DFT results

Crystal & Symmetry & Case & Functional & Density of states at the Fermi level [states/eV per atom] \\
\hline
Nb1 S2 Te2 W1 & P3m1 & [11$\bar{2}$0] axis strained uniaxially by -3% & DFT (LDA) & 0.873 \\